Simulation summary

## orthorhombic scandium hafnium antimonide Sc₃Hf₅Sb₄ (Amm2)
r2SCAN+rVV10 results
volume of the unit cell (24 atoms): 561.1 Å³
volume per atom: 23.38 Å³

## tetragonal intermetallic SrAg₅Ga (I4̄m2)
SevenNet-l3i5 (machine-learned potential) results
volume of the unit cell: 288.9 Å³
number of formula units Z: 2
volume per atom: 20.63 Å³

## hexagonal intermetallic Mn₃Pt (P6₃/mmc)
PBEsol results
volume of the unit cell (8 atoms): 91.90 Å³

## trigonal CaAt₂ (P3̄m1)
r2SCAN+D3(BJ) results
volume of the unit cell (3 atoms): 130.7 Å³

## orthorhombic Ti₂N₂IBr (Pmm2)
rev-vdW-DF2 results
volume of the unit cell (6 atoms): 117.4 Å³

## monoclinic CdZn₃Se₂Te₂ (Cm)
LDA results
volume of the unit cell: 422.6 Å³
number of formula units Z: 2

## tetragonal TaRu
LDA results
volume of the unit cell (Z = 1): 30.49 Å³
volume per atom: 15.25 Å³

## cubic intermetallic MoPt₃ (Pm3̄m)
LAK results
volume of the unit cell (Z = 1): 64.21 Å³

## Ga4AlN5 (R3m)
GFN1-xTB (tight binding) results
volume of the unit cell (hexagonal axes): 384.1 Å³
number of formula units Z: 3

## trigonal scandium yttrium nitride Sc₂YN₃ (P3̄m1)
SevenNet-l3i5 (machine-learned potential) results
volume of the unit cell (6 atoms): 75.70 Å³
volume per atom: 12.62 Å³

## monoclinic ZrTiN₂O (C2/m)
SevenNet-0 (machine-learned potential) results
volume of the unit cell: 250.3 Å³
number of formula units Z: 4
volume per atom: 12.52 Å³

## orthorhombic intermetallic LaNiGa (Pnma)
r2SCAN results
volume of the unit cell (12 atoms): 235.0 Å³

## Hf3S2Se3Te (Cm)
rVV10 results
volume of the unit cell: 463.1 Å³
number of formula units Z: 2
volume per atom: 25.73 Å³

## In4ScSbAs5N (P3m1)
PET-OMat-S (machine-learned potential) results
volume of the unit cell (Z = 1): 337.2 Å³

## tetragonal CdZn₂SeTe₂ (I4̄m2)
PBEsol results
volume of the unit cell: 335.2 Å³
number of formula units Z: 2

## tetragonal RbNb₄HO₅ (P4/mmm)
r2SCAN results
volume of the unit cell (Z = 1): 143.4 Å³